1. Sn2La3Ge2 (space group Immm): r²SCAN resistivity times mean free path along worst axis 50.0 ×10⁻¹⁶ Ω m²
2. Pd2Y3Ge4 (space group C2/m): r²SCAN resistivity times mean free path along worst axis 27.3 ×10⁻¹⁶ Ω m²
3. Mg3Y3PtCu2 (space group P-62m): r²SCAN formation energy -0.47 eV per atom
4. CrNbF6 (space group I4/mmm): r2SCAN+U bulk modulus 53 GPa
5. tetrataenite (FeNi), shear strain of +6.75% between the [001] and [110] directions: GGA-PBEsol calculated band gap 0.00 eV
6. C10H12S4 (space group P-1): r2SCAN+rVV10 elastic constant (C44) 8.1 GPa, elastic constant (C55) 16.0 GPa, elastic constant (C66) 5.5 GPa, elastic constant (C14) -3.5 GPa, elastic constant (C15) 11.9 GPa, elastic constant (C16) -5.0 GPa
7. Al5RhY (space group P4/mmm), Al_Y^0, 56-site supercell: PBEsol+DMFT largest lasting moment of a d shell in the paramagnet 0.019 μB, largest instantaneous moment of a d shell 1.097 μB
8. PaRhBa2O6 (space group Fm-3m): r²SCAN energy above hull 0.0 meV/atom, cohesive energy 6.23 eV/atom, density 7.88 g/cm³, formation energy with spin-orbit coupling -2.952 eV/atom
9. Rh4La2As3P (space group P-4m2): r²SCAN net magnetic moment 0.00 μB per atom
10. KYP4O12 (space group C2/c): r²SCAN electron mass (along b) 0.50 m_e, electron mass (at 16° from a) 0.53 m_e, electron mass (at 16° from the normal to the ab plane) 0.57 m_e
11. Ga3Sc2 (space group Fdd2): r²SCAN interband ε2 (3 eV) 15, interband ε2 (5 eV) 12
12. non-crystalline lanthanum hafnium oxynitride (Hf/(La+Hf) = 0.46, N/(N+O) = 0.33): r2SCAN+rVV10 (remark: a learned potential made the glass) density 7.569 g/cm³, Young's modulus 98.556 GPa, mean coordination of the cations 5.914, mean bond length 2.335 Å, formation energy -3.006 eV/atom